monoclinic BaInTaO₅ [#15], p-type conduction | r²SCAN + SOC | thermoelectric power at 600 K and a carrier density of 1e+18 cm⁻³ 760 μV/K | thermoelectric power at 600 K and a carrier density of 1e+19 cm⁻³ 561 μV/K | thermoelectric power at 600 K and a carrier density of 1e+20 cm⁻³ 363 μV/K | thermoelectric power at 600 K and a carrier density of 1e+21 cm⁻³ 166 μV/K
C12H13N2O8V [P-1] | r²SCAN+rVV10 | E_form -0.62 eV per atom
orthorhombic Pr₄O₄Se₃ [#38] | r2SCAN meta-GGA (remark: signs depend on the cell's orientation) | electronic EO coefficient r51^el 2.99 pm/V | electronic EO coefficient r13^el 1.32 pm/V | electronic EO coefficient r33^el 0.39 pm/V | electronic EO coefficient r23^el 0.00 pm/V | electronic EO coefficient r42^el 0.00 pm/V
cubic La₃Ga [#221] | r2SCAN meta-GGA (remark: has imaginary modes; without LO-TO splitting) | ω_max(Γ) 97 cm-1
hexagonal BN(0001)/GeSe(100) interface | r²SCAN+rVV10 | work of separation W_sep 0.340 J m-2 | shortest interfacial contact distance 3.44 Å | interface dipole potential -0.272 eV
ScNi₂/GaN(0001̄) | r2SCAN meta-GGA | interface energy per unit area 0.42 J m-2
triclinic UH₁₂C₈O₆ [#2] | r²SCAN+rVV10 | main component Vzz of the EFG tensor at U 95.2 ×10²¹ V/m² | ηQ(U) 0.32
tetragonal Y₅PdZn₄ [#123] | r2SCAN meta-GGA | average Y Bader charge 1.51 e | average Pd Bader charge -1.78 e | average Zn Bader charge -1.45 e